Calculated properties

orthorhombic Ba1 Mo1 O7 U1 [Cmcm] | r2SCAN+rVV10 | K0: 73 GPa
triclinic Cs1 F5 H1 P1 [P1], gap: G0W0 | the Bethe-Salpeter equation (on r2SCAN's bands, from G0W0's gap) | calculated lowest dipole-allowed excitonic transition energy (using the G_0W_0 gap): 9.62 eV
orthorhombic Hf1 Ir1 [Pnma] | GGA-PBE | magnetic moment per atom: 0.0 μB per atom
θ-CuAl2 [I4/mcm] | linear response in PBEsol | electron-phonon coupling constant λ: 0.38
wurtzite boron phosphide [P6_3mc], at p = 8 GPa | GGA-PBEsol | relative volume change: -4.246 %
rhombohedral Be1 K4 P2 [R-3m] | r2SCAN+rVV10 | low-frequency dielectric constant: 8
rhombohedral Cs1 N2 O6 Tl1 [R3m] | r²SCAN | calculated band-gap energy: 3.6 eV
orthorhombic B1 Cu2 Ga1 S4 [Pmn2_1] | HSE | calculated band-gap energy: 2.1 eV
tetragonal Al1 As2 B1 [P-4m2] | r²SCAN (remark: doubtful) | electron effective mass: 0.21 m0
BAlNAs [Pmc21] | HSE06@PBE | calculated band-gap energy: 0.7 eV
cubic Rb2KCrF6 | r²SCAN | theoretical density: 3.66 g/cm^3 | decomposition energy (negative if stable): -21 meV/atom | cohesive energy of the solid: 4.26 eV per atom
monoclinic As2 S1 Se2 [P2_1/m] | r2SCAN+rVV10 | theoretical density: 4.81 g/cm^3 | cohesive energy of the solid: 3.04 eV per atom